First-principles data

With GGA-PBEsol, we obtain for HfTi7N8 in P2/m a volume of the conventional unit cell of 153.4 Å³ and a number of formula units Z of 1. Calculations on CsNaNb2O6 in P4/mmm with r²SCAN yield a unit cell volume of 131.5 Å³ and a number of atoms in the cell of 10. Calculations on inverse perovskite La3SnN with BLYP yield a cell volume (5 atoms) of 142.6 Å³. Calculations on WMoS2Se2 in Pm with GFN1-xTB (tight binding) yield a unit-cell volume of 219.0 Å³ and a number of formula units Z of 2. With GGA-PBE, we obtain for stannite Cu2FeSnS4 a unit cell volume of 320.8 Å³ and a number of atoms in the cell of 16. Calculations on KNaMgCdBi2 in Pmm2 with HSE06 yield a unit cell volume of 191.4 Å³ and a number of formula units Z of 1. Calculations on ordered TlCl0.5Br0.5 in R-3m with GGA-PBEsol yield a unit-cell volume (hexagonal axes) of 401.1 Å³ and a number of atoms in the cell of 12. Calculations on KRb2AgCr2O8 in P-3m1 with vdW-DF-cx yield a unit cell volume of 233.2 Å³, a number of formula units Z of 1 and a volume per atom of 16.66 Å³.